Computed values

crystal, method, remark, result
amorphous Si0.65B0.35O0.482N0.895, r2SCAN+rVV10, a learned potential made the glass, mean Born charge (B) 2.06 e; mean Born charge (N) -2.17 e; mean Born charge (O) -1.84 e; mean Born charge (Si) 3.25 e
amorphous (Ta2O5)0.472(Bi2O3)0.154(TiO2)0.26(HfO2)0.114, r2SCAN+rVV10, a learned potential made the glass, mean Born charge (Bi) 4.61 e; mean Born charge (Hf) 5.28 e; mean Born charge (O) -2.56 e; mean Born charge (Ta) 6.20 e; mean Born charge (Ti) 4.91 e
amorphous Ge6Se94, r2SCAN+rVV10, a learned potential made the glass, mean Born charge (Ge) 2.36 e; mean Born charge (Se) -0.15 e
amorphous Si65Y27Al8 oxide, r2SCAN+rVV10, a learned potential made the glass, mean Born charge (Al) 2.72 e; mean Born charge (O) -1.79 e; mean Born charge (Si) 3.22 e; mean Born charge (Y) 3.60 e